DFT results

Compound; Space group; Case; Method; Remark; Result
Pd16S7; #217; dilute Mn solute; r2SCAN meta-GGA; "it replaces Pd; with a chemical potential of -0.08 eV for the replaced atom"; heat of solution from its element -1.44 eV
Sr2CoScAsO3; P4/nmm; dilute Mg solute; r2SCAN meta-GGA; "it replaces Sc; with a chemical potential of -4.69 eV for the replaced atom"; heat of solution from its element -2.35 eV
NiPt3; #123; dilute Pd solute; r2SCAN meta-GGA; "it replaces Pt; with a chemical potential of -0.03 eV for the replaced atom"; heat of solution from its element -0.15 eV
B2 CoGa; Pm-3m; dilute Sr solute; r2SCAN meta-GGA; "it replaces Ga; with a chemical potential of -0.38 eV for the replaced atom"; heat of solution from its element 4.00 eV
Cu; -; dilute Ni solute; r2SCAN meta-GGA; it replaces Cu; "heat of solution from its element 0.06 eV; heat of solution at saturation 0.06 eV; change of volume -1.3 Å³ per solute atom"
Ge6HfMn6; #191; dilute substitutional boron on the germanium site (B(Ge)); r2SCAN meta-GGA; with a chemical potential of 0.0 eV for the replaced atom; heat of solution from its element 1.08 eV
ScAg2Al; Fm-3m; dilute Ni solute; r2SCAN meta-GGA; "it replaces Ag; with a chemical potential of -0.07 eV for the replaced atom"; heat of solution from its element -0.30 eV
PtTe2; P-3m1; dilute Al solute; r2SCAN+rVV10; "it replaces Pt; with a chemical potential of -1.28 eV for the replaced atom"; heat of solution from its element -1.33 eV